First-principles data

Q: What does DFT (r2SCAN) give for I dissolved in Ag at 750 K?
A: The Gibbs energy of GB segregation is -0.631 eV, the E_seg at the most stable site is -0.850 eV and the change in crystal volume due to one solute atom is 17.1 Å³.

Q: What does DFT (r2SCAN) give for Pd in Pt at 900 K?
A: The Gibbs energy of GB segregation is -0.027 eV, the E_seg at the most stable site is -0.053 eV and the change in crystal volume due to one solute atom is -0.528 Å³.

Task: estimate the DFT (r2SCAN) result for Ir dissolved in Cu at 700 K.
Answer: Gibbs energy of GB segregation -0.122 eV, E_seg at the most stable site -0.261 eV and change in crystal volume due to one solute atom 3.79 Å³